formula  symmetry  method  result
monoclinic Rh3NiB2  C2/m, No. 12  PBEsol  unit cell volume (Z = 4) 266.4 Å³
Pb2BiTaO6  Fm-3m  PBE  conventional cell volume (Z = 4) 635.2 Å³
HfZr3O8  Immm  PBE  unit-cell volume 312.4 Å³; number of atoms in the cell 24
MnFePd3Ni3  Amm2  RPBE  cell volume (16 atoms) 216.7 Å³; volume per atom 13.54 Å³
tetragonal Hf4ZrN4  I4/m, No. 87  r²SCAN  volume of the unit cell (Z = 2) 233.6 Å³
monoclinic Mg2ZnCdSe4  Cm, No. 8  r²SCAN  cell volume V 415.6 Å³; number of formula units Z 2; volume per atom 25.98 Å³
trigonal Na2KAt3  P-3m1, No. 164  r2SCAN+SOC  unit cell volume (Z = 1) 244.6 Å³; volume per atom 40.77 Å³
tetragonal Ba3SiO5  I4/mcm, No. 140  r2SCAN+D3(BJ)  unit cell volume (Z = 4) 593.1 Å³; volume per atom 16.47 Å³